First-principles data

formula, symmetry, theory, result
"AlInP2(100) [zincblende (110)] deposited on AlInAs2(112) [zincblende (110)], lattice match 3", -, r2SCAN+rVV10, ideal work of separation 1.90 J/m^2; min. cross-interface atomic distance 2.39 Å; dipole at the interface 0.17 eV
MgHg4Te5, "I-4m2, tetragonal", r2SCAN+rVV10, ΔE_hull 7 meV atom⁻¹; energy of cohesion 2.06 eV atom⁻¹; ρ 7.06 g/cm³; E_form (SOC) -0.340 eV atom⁻¹